Calculated properties

Task: estimate the r2SCAN result for silicon(IV) oxide (space group I4/mcm).
Answer: cell volume (Z = 16) 875.5 Å³ and volume per atom 18.24 Å³

Task: estimate the MACE-MPA-0 (machine-learned potential) result for HgKTe (space group C2/m).
Answer: cell volume 442.7 Å³ and number of atoms in the cell 12

Q: What does r2SCAN give for GdSr2NaTe4 (space group R-3m)?
A: The volume of the unit cell (hexagonal axes, 24 atoms) is 859.0 Å³.

Q: What does PET-MAD-S 1.6 (machine-learned potential) give for BSi2As (space group I-42d)?
A: The unit cell volume (Z = 4) is 259.7 Å³ and the volume per atom is 16.23 Å³.